| Formula | Symmetry | Method | Remark | Result |
|---|---|---|---|---|
| chromium copper aluminum silicide CrCuAlSi | #129 | r²SCAN | - | net magnetic moment 0.00 μB per formula unit |
| cobalt rhodium germanide CoRhGe | #63 | r²SCAN | - | magnetic moment 0.00 μB/formula unit |
| SrGeN₂ | #14 | r²SCAN+rVV10 | - | total spin moment 0.00 μB per formula unit |
| zirconium cobalt antimonide ZrCoSb | #186 | r²SCAN | - | magnetic moment 0.00 μB/formula unit |
| NaSrP | P-62m | r²SCAN | - | magnetic moment 0.00 μB per formula unit |
| Sr-Pd-Cd compound Sr₆PdCd₂ | #189 | PBEsol | - | magnetic moment 0.00 μB/formula unit |
| Ti-Co compound Ti₃Co₂ | #123 | r²SCAN | doubtful: two programs disagree under PBEsol | magnetic moment per formula unit 1.55 μB |
| Ca₃H₄Te | #123 | r²SCAN | - | total spin moment 0.00 μB/formula unit |
| cesium copper vanadium selenide Cs₂CuVSe₄ | #70 | r²SCAN | - | total spin moment 0.00 μB per formula unit |
| lithium titanium vanadium fluoride LiTi₂VF₁₁ | #12 | PBE+U | another spin order may be lower | total magnetic moment per formula unit 3.0 μB |
| VCr2Co6Al3 | Immm | PBEsol | another spin order may be lower | total spin moment 8.00 μB per formula unit |
| Ca-Mg-Cd compound Ca₂MgCd₂ | #139 | r²SCAN | - | total spin moment 0.00 μB per formula unit |